trigonal ZnHgSSe (P3m1), biaxially strained by -4.5% in the (10-10) plane; M11; calculated E_gap: 5.5 eV
orthorhombic PdPtB (Fdd2); DFT-r2SCAN; calculated E_gap: 0.0 eV